{"compound": "monolayer Sb2Te3 on AuAl2(111)", "method": "r2SCAN+rVV10", "Wad (unrelaxed) [J/m²]": 0.803, "interlayer distance [angstrom]": 2.72, "work function Φ of the contact [eV]": 4.44}
{"compound": "monolayer ZrS2 on Ir(100)", "method": "r2SCAN+rVV10", "remark": "the sheet didn't stay whole", "Wad (unrelaxed) [J/m²]": 2.357, "interlayer distance [angstrom]": 2.071, "work function Φ of the contact [eV]": 5.745, "ΔE_vac on adding the sheet [eV]": -0.588}
{"compound": "single-layer BiOBr on a Nb(110) electrode", "method": "r2SCAN+rVV10", "Wad (unrelaxed) [J/m²]": 0.700, "interlayer distance [angstrom]": 2.737, "work function Φ of the contact [eV]": 4.686, "ΔE_vac on adding the sheet [eV]": -0.471}
{"compound": "single-layer α-In2Se3 (tetrahedral In down) on a Pd(100) electrode", "method": "r2SCAN+rVV10", "remark": "the sheet didn't stay whole", "Wad (unrelaxed) [J/m²]": 2.019, "interlayer distance [angstrom]": 2.064, "work function Φ of the contact [eV]": 5.174, "ΔE_vac on adding the sheet [eV]": 0.273}
{"compound": "single-layer arsenene on an In(101) electrode", "method": "r2SCAN+rVV10", "Wad (unrelaxed) [J/m²]": 0.453, "interlayer distance [angstrom]": 3.012, "work function Φ of the contact [eV]": 3.910, "ΔE_vac on adding the sheet [eV]": 0.227}
{"compound": "single-layer Bi2Te3 on a NbN(100) electrode", "method": "r2SCAN+rVV10", "Wad (unrelaxed) [J/m²]": 0.957, "interlayer distance [angstrom]": 2.89, "work function Φ of the contact [eV]": 3.21, "ΔE_vac on adding the sheet [eV]": 0.889}
{"compound": "single-layer PtS2 on a Bi(0001) electrode", "method": "r2SCAN+rVV10", "Wad (unrelaxed) [J/m²]": 0.324, "interlayer distance [angstrom]": 2.97, "work function Φ of the contact [eV]": 4.23, "ΔE_vac on adding the sheet [eV]": 0.553}
{"compound": "single-layer PtSe2 on an Ir(110) electrode", "method": "r2SCAN+rVV10", "Wad (unrelaxed) [J/m²]": 2.038, "interlayer distance [angstrom]": 2.19, "work function Φ of the contact [eV]": 4.899}
{"compound": "single-layer SnS2 on a ZrN(100) electrode", "method": "r2SCAN+rVV10", "remark": "the sheet didn't stay whole", "Wad (unrelaxed) [J/m²]": 2.544, "interlayer distance [angstrom]": 2.58, "work function Φ of the contact [eV]": 2.162, "ΔE_vac on adding the sheet [eV]": 2.904}
{"compound": "monolayer PtTe2 on Nb(100)", "method": "r2SCAN+rVV10", "remark": "the sheet didn't stay whole", "Wad (unrelaxed) [J/m²]": 3.30, "interlayer distance [angstrom]": 2.04, "work function Φ of the contact [eV]": 3.65, "ΔE_vac on adding the sheet [eV]": 1.03}
{"compound": "single-layer SnS2 on a Pd(110) electrode", "method": "r2SCAN+rVV10", "Wad (unrelaxed) [J/m²]": 1.906, "interlayer distance [angstrom]": 1.871, "work function Φ of the contact [eV]": 4.840, "ΔE_vac on adding the sheet [eV]": 0.455}
{"compound": "single-layer ZrS2 on a 1T-TaSe2 electrode", "method": "r2SCAN+rVV10", "Wad (unrelaxed) [J/m²]": 0.251, "interlayer distance [angstrom]": 3.335, "work function Φ of the contact [eV]": 4.824}
{"compound": "monolayer MoSi2N4 on Cd(0001)", "method": "r2SCAN+rVV10", "Wad (unrelaxed) [J/m²]": 0.399, "interlayer distance [angstrom]": 3.31, "work function Φ of the contact [eV]": 3.92, "ΔE_vac on adding the sheet [eV]": -0.373}
{"compound": "single-layer WSSe (S side down) on a 1T-TaS2 electrode", "method": "r2SCAN+rVV10", "Wad (unrelaxed) [J/m²]": 0.309, "interlayer distance [angstrom]": 3.24, "work function Φ of the contact [eV]": 5.19}